Simulation summary

MGGAC run on Pt2Si (I4/mmm), +3.6% shear strain between [110] and [001] finished: electronic DOS in a window of about ±0.2 eV centered on the Fermi energy = 0.238 states/eV per atom, average Fermi velocity = 10.99 10⁵ m/s
HSE06+SOC run on CdMgTe (Cd content 81.25%)–MgTe heterointerface, coherently strained to (001)-oriented CdTe finished: conduction band step from Cd0.8125Mg0.1875Te to MgTe = 0.834 eV, valence band step from MgTe to Cd0.8125Mg0.1875Te = 0.545 eV, calculated band gap Eg of Cd0.8125Mg0.1875Te = 1.555 eV, calculated band gap Eg of MgTe = 2.935 eV
B3PW91 run on cubic barium stannate (No. 221) finished: calculated maximum bandgap in the neighbourhood of the Fermi energy = 2.712 eV, calculated E_LUMO − E_HOMO = 2.712 eV; vs expt.: band gap 2.99 eV (cubic perovskite, single crystal, 297 K, indirect, optical transmission)
r2SCAN, harmonic run on CaAg2O4 (No. 88) finished: highest frequency in the r²SCAN phonon dispersion = 651 cm-1, softest cell-doubling zone-boundary phonon in r2SCAN (imaginary frequencies given as negative) = 84 cm-1, ratio of upper to lower edge energy of the lowest-energy phonon gap with the r2SCAN meta-GGA (taken as 1 if gapless) = 1.16, single-axis r.m.s. atomic displacement √⟨u²⟩ of Ag at T = 0 K (r2SCAN meta-GGA) = 0.0329 Å, silver phonon band centre ωav (r2SCAN) = 205 cm-1, Ag-sublattice mean force constant at the r2SCAN level = 401 N/m
r2SCAN+rVV10, against HSE06's band edges run on Ca2Bi10O17 (P1), interstitial P finished: donor CTL below the CB minimum = 0.88 eV, acceptor ionization energy ΔEA from the valence band edge = 2.60 eV, energy separation between the deepest defect level and the nearest band edge = 1.04 eV
rev-vdW-DF2 run on SiAsS (No. 2), ε_[100] = +2.4%, uniaxial finished: volume per atom = 23 A^3/atom
r2SCAN+U+rVV10 and HSE06 run on NiV2F12 (P-1) finished: highest LO frequency of the IR-active modes = 824 cm-1
HSE run on Bi2ZnZrO6 (No. 146), Cr replacing Zr (Cr_Zr) finished: (+/2+) defect level above the top of the valence band = 0.89 eV, (+/2+) defect level below the bottom of the conduction band = 3.36 eV, (0/+) defect level above the top of the valence band = 1.05 eV, (0/+) defect level below the bottom of the conduction band = 3.21 eV, (−/0) defect level above the top of the valence band = 1.38 eV, (−/0) defect level below the bottom of the conduction band = 2.88 eV
r²SCAN run on BaNi2In2 (No. 12) (remark: metallic, and in good metals electrons carry most of the heat) finished: Pugh ratio (K/G) = 1.96, longitudinal speed of sound = 3.41 km s⁻¹, sound velocity vT (shear mode) = 1.88 km s⁻¹, Debye sound velocity vD = 2.10 km s⁻¹, Debye temperature θD = 220 K, lower limit of lattice thermal conductivity = 0.50 W/m·K
r²SCAN run on Na4TlI5 (010) surface (No. 71), thickness t = 9.9 Å finished: calculated smallest direct gap = 3.661 eV
r2SCAN+U run on VAlO3 (C2/c), random alloy finished: mixing energy = 36.7 meV/atom, regular solution parameter Ω = 0.367 eV per shared site, theoretical density = 4.47 g/cm3
r2SCAN+rVV10 run on Rb2TlAg2Br7 (I4/mmm) finished: width of the hyperbolic region = 0.47 eV, interband ε2 averaged over 800–2500 nm = 5.6
r2SCAN+SOC run on Zr6AlGaSe2 (Amm2) finished: volume per atom = 21 A^3/atom
r²SCAN run on Tl4CdF6 (R-3c) finished: Cd–F nearest-neighbor distance = 2.24 Å, Tl–F nearest-neighbor distance = 2.73 Å
PET-OMat-S (machine-learned potential) run on Y2Mn3FeSi4 (P-4m2), +3% shear strain between [001] and [110] finished: strain energy = 3.711 meV/atom, σ_shear = 2.552 GPa
r²SCAN run on LaMgGe2 (No. 141) finished: theoretical density = 5.59 g/cm3
r²SCAN run on LiPr2OsO6 (P21/c), at 300 K finished: phonon frequency at 50% of cumulative κ_lat (grain size 100 nm) = 60 cm-1, phonon frequency at 90% of cumulative κ_lat (grain size 100 nm) = 147 cm-1
r2SCAN+rVV10 run on P63/mmc PtSn(10-10) on P63/mmc Ti(10-11) finished: work of separation = 3.32 J/m2, shortest interatomic distance across the interface = 2.57 Å, contact potential difference = 0.46 eV
r²SCAN run on Ti2CN (No. 123) finished: volume per atom = 10 A^3/atom
PBEsol+D3(BJ) run on ordered Cd0.4Zn0.6S (100) surface (No. 5), thickness t = 4.4 Å finished: surface ionization energy = 6.1 eV
r2SCAN+rVV10 run on SrAgSeBr (No. 166) finished: formation enthalpy = -1.5 eV per atom
r2SCAN with HSE06 band edges run on Ca4TiN4 (No. 2), Ca antisite on the Ti site (Ca_Ti) (remark: further charges may be stable) finished: number of singly occupied orbitals in the +3 charge state = 1, number of singly occupied orbitals in the +2 charge state = 2, number of singly occupied orbitals in the -1 charge state = 1, number of singly occupied orbitals in the -2 charge state = 0.00
r²SCAN run on tricopper silicide (Cu3Si) (No. 139) finished: Tc with μ* = 0.10 = 0.00 K, Tc with μ* = 0.16 = 0.00 K
r2SCAN with HSE06 band edges run on AgCoO2 (P63/mmc), interstitial Ag, in the growth that favours it most (remark: further charges may be stable) finished: E_form (EF at midgap) = 5.53 eV